Simulation summary

With DFT (r2SCAN), we obtain for the (0001) surface of PdAuBi2 in P-3m1 (ending in Bi over Pd and, on the other side, ending in Au over Bi) a γ_avg of 0.82 J m⁻² and an azimuthally averaged mean surface stress (tensile > 0) of 0.9 N/m.
With DFT (r2SCAN), we obtain for Pd5In2Ge in Pbam a V/N of 16 Å³ per atom.
With vdW-DF-cx, we obtain for YScIn in P4/nmm (remark: doubtful: it includes the strain energy of another functional's geometry) a heat of formation of -0.4 eV per atom.
Calculations on RbScO2 in I-42d with r²SCAN+rVV10 yield a calculated lowest direct bandgap of 4.21 eV.